Simulation summary

* C12H14Cl2N2O8 [P-1]: r2SCAN+rVV10 electric field gradient (EFG) Vzz at nitrogen nuclei -2.26 ×10²¹ V/m², ηQ(N) 0.22, magnitude of the N quadrupole coupling constant 1.12 MHz, highest N NQR frequency 0.902 MHz, electric field gradient (EFG) Vzz at chlorine nuclei 0.38 ×10²¹ V/m², ηQ(Cl) 0.54
* C10H11Br3N4NiO [No. 2]: r2SCAN+rVV10 electric field gradient (EFG) Vzz at nickel nuclei 5.31 ×10²¹ V/m², ηQ(Ni) 0.14, magnitude of the Ni quadrupole coupling constant 20.8 MHz, highest Ni NQR frequency 10.4 MHz, electric field gradient (EFG) Vzz at oxygen nuclei -14.7 ×10²¹ V/m², ηQ(O) 0.66
* B3CoNi2 [No. 63], double counting: fixed, bands: r2scan, kelvin: 600: r2SCAN+DMFT at 600 K with a fixed double counting, paramagnetic PM-state E_gap (DMFT) 0.0 eV, effective mass enhancement from dynamical mean-field theory 1.25, DMFT Sommerfeld coefficient per mole of formula units 6.3 mJ/(mol K²), largest long-lived local moment along one axis in paramagnetic DMFT 0.13 Bohr magnetons, max. local √⟨m_z²⟩ (DMFT) 1.39 Bohr magnetons
* K2Hf2O5 [Pnna]: DFT-r2SCAN highest polar longitudinal optical phonon frequency 773 cm^-1
* BaGa2Sn3 [No. 191]: DFT-r2SCAN hyperbolic bandwidth 0.00 eV, avg. Im ε_inter for λ from 800 to 2500 nm 61
* Na2PbS4U [No. 10]: r2SCAN shifted to the HSE06 gap index of refraction at 589 nm approximately perpendicular to the bc-plane 2.29, principal index of refraction at λ = 589 nm with vibration direction 7° from c 2.53, refractive index at 589 nm for light polarized along b 2.58
* rosiaite-type lead metaantimonate: DFT-r2SCAN work of adhesion at the interface with Ag(001) calculated with the r2SCAN functional 0.14 J/m², r2SCAN interface energy with Ag(001) 1.28 J/m², wetting ratio with the silver (001) surface calculated using the r²SCAN meta-GGA 0.07
* NbNi14W [No. 123]: DFT-r2SCAN volume 11.2 A^3/atom
* CdS(11-20) (P6_3mc)/MgV2O6(001) (C2/m) interface: r2SCAN+rVV10 work of separation W_sep 0.40 J/m², shortest interatomic distance across the interface 2.27 Å, dipole potential step across the interface -0.12 eV
* Bi2Cs2LiTl [No. 72]: r2SCAN+rVV10 ε′(633 nm) 5.2, ε2 at 633 nm 8.6
* Y2Ni3ZnGa4 [P-4m2]: DFT-r2SCAN free-carrier plasma energy without interband screening 4.78 eV, lowest principal unscreened plasma frequency 3.14 eV, energy of the lowest plasmon mode 14.08 eV, localised surface plasmon Q factor (−ε1/ε2) for 633 nm light 0.65, fraction of incident sunlight absorbed by an opaque specimen 36 %, T_lum (film thickness 10 nm) 36 %
* TaRu2Be [Fm-3m]: DFT-r2SCAN calculated band gap 0.00 eV